First-principles data

Calculations on the hafnium selenide Hf3Se2 in I4/mmm with r2SCAN+rVV10, harmonic, at constant volume yield a harmonic heat capacity CV at 298 K (r2SCAN) of 119.5 J/(mol K).

Calculations on the Sr-Pd-Tl compound SrPd2Tl2 in Pnma with r2SCAN, harmonic, at constant volume yield a harmonic heat capacity CV at 298 K (r2SCAN) of 122.5 J/(mol K).

Calculations on the calcium tin nitride Ca3Sn2N2 in I4/mmm with r2SCAN, harmonic, at constant volume yield a harmonic heat capacity CV at 298 K (r2SCAN) of 154.7 J/(mol K).

With r2SCAN, harmonic, at constant volume, we obtain for Ba3Sr4O7 in R-3m a harmonic heat capacity CV at 298 K (r2SCAN) of 321 J/(mol K).

Calculations on the magnesium platinum silicide Mg2PtSi in P6_3/mmc with r2SCAN, harmonic, at constant volume yield a harmonic heat capacity CV at 298 K (r2SCAN) of 90.0 J/(mol K).

With r2SCAN, harmonic, at constant volume, we obtain for L12-ordered CoNi3 a harmonic heat capacity CV at 298 K (r2SCAN) of 91.6 J/(mol K).

With r2SCAN, harmonic, at constant volume, we obtain for the scandium ruthenium phosphide ScRuP in P-62m a harmonic heat capacity CV at 298 K (r2SCAN) of 66.3 J/(mol K).

With r2SCAN, harmonic, at constant volume, we obtain for the manganese cobalt germanide Mn3Co4Ge in R-3m a harmonic heat capacity CV at 298 K (r2SCAN) of 180.0 J/(mol K).

Calculations on the sodium barium germanide Na3BaGe3 in P6_3/m with r2SCAN, harmonic, at constant volume yield a harmonic heat capacity CV at 298 K (r2SCAN) of 168.7 J/(mol K).

Calculations on TiVN2 in R-3m with r2SCAN, harmonic, at constant volume yield a harmonic heat capacity CV at 298 K (r2SCAN) of 73.2 J/(mol K).

Calculations on ordered ZnSnSb1.5As0.5 in C2 with r2SCAN+rVV10, harmonic, at constant volume yield a harmonic heat capacity CV at 298 K (r2SCAN) of 95.6 J/(mol K).

Calculations on Bi3OTe3 in P6_3/m with r2SCAN+rVV10, harmonic, at constant volume yield a harmonic heat capacity CV at 298 K (r2SCAN) of 167.3 J/(mol K).

With r2SCAN, harmonic, at constant volume, we obtain for the Mg-Zr-Ga compound MgZr2Ga2 in P4/mbm a harmonic heat capacity CV at 298 K (r2SCAN) of 116.5 J/(mol K).

With r2SCAN, harmonic, at constant volume, we obtain for CaO6SbSr2 in P2_1/c a harmonic heat capacity CV at 298 K (r2SCAN) of 207 J/(mol K).

With r2SCAN, harmonic, at constant volume, we obtain for the strontium lanthanum aluminum oxide SrLa2Al3O9 in P-3m1 a harmonic heat capacity CV at 298 K (r2SCAN) of 286 J/(mol K).

With r2SCAN, harmonic, at constant volume, we obtain for the indium oxide InO in I4/mmm a harmonic heat capacity CV at 298 K (r2SCAN) of 41.6 J/(mol K).